Computed values

With r²SCAN, we obtain for Hf2Ga3 (space group Fdd2) a total magnetic moment per atom of 0.00 μ_B/atom. With HSE06, we obtain for a film, in (10-10) orientation, of AuIr2Y3Mg3 (thickness ≈ 13 Å, indices referred to the ordered cell, Sc substituted for the outermost Y) a calculated energy band gap of 0.00 eV. Calculations on Al2Cu3CoHf2 (space group P3m1) (uniaxial strain ε = +1.6% along [11-20]) with HSE06 yield a near-Fermi-level density of states (DOS, window half-width ≈ 0.2 eV) of 0.406 states/eV per atom, a strain energy per atom of 2.202 meV per atom and a σ (uniaxial, tension positive) of 3.014 GPa. Calculations on ZnMg2C3N6 (space group C2/m) (at 8 gigapascals) with r²SCAN yield a lattice parameter along the a axis of 5.445 Å, a lattice parameter b of 9.492 Å, a lattice parameter c of 4.802 Å, a crystallographic density D_x of 3.256 g/cm³, a mean nearest-neighbour distance of 1.443 Å and a minimum distance from N to its nearest neighbors of 1.217 Å.